Calculated properties

With r²SCAN+rVV10, we obtain for Sm2Te2S in Cmcm, No. 63 an electron band mass of 0.46 m₀.

Calculations on CsFeMo2O8 in P-3m1 with r²SCAN+U yield an electron band mass of 3.30 m₀.

Calculations on SnSc4S7 in P-3m1, No. 164 with rVV10 yield an electron band mass of 2.44 m₀.

Calculations on Ca2BiTaO6 in Fm-3m with vdW-DF-cx (remark: doubtful) yield an electron band mass of 0.57 m₀.

Calculations on GeO2 in I4_1/amd, No. 141 with r2SCAN yield an electron band mass of 0.30 m₀.

Calculations on Ca2V3O8 in P63 with r²SCAN+U yield an electron band mass of 11.00 m₀.

With r2SCAN, we obtain for Pb2NpO5 in Immm, No. 71 an electron band mass of 4.00 m₀.

With r2SCAN, we obtain for Ac2PH2Cl in P-3m1, No. 164 an electron band mass of 0.43 m₀.

Calculations on C5H4N2O2 in P21/m (-3% uniaxial strain along [010]) with rVV10 (remark: doubtful) yield an electron band mass of 3.03 m₀.

With r²SCAN+rVV10, we obtain for tetragonal AgI in P4/nmm an electron band mass of 0.24 m₀. As measured, AgI (phase not stated) has an electron mass of 0.53 m_e (weighted average over directions).

With AM05, we obtain for NaK2TlBr4 in Cmmm (remark: doubtful) an electron band mass of 0.75 m₀.

Calculations on Rb5AuI4 in I4/mmm, No. 139 with r²SCAN+rVV10 yield an electron band mass of 0.62 m₀.

With r2SCAN, we obtain for BaZrTi2O7 in C2, No. 5 an electron band mass of 2.12 m₀.

Calculations on KNa4F5 in C2/m, No. 12 with r2SCAN yield an electron band mass of 0.57 m₀.

Calculations on C20H15NO3 in P-1, No. 2 with r²SCAN+rVV10 yield an electron band mass of 14.00 m₀.

With r²SCAN+rVV10, we obtain for C5H4ClNO3S in P2_1/c, No. 14 an electron band mass of 2.60 m₀.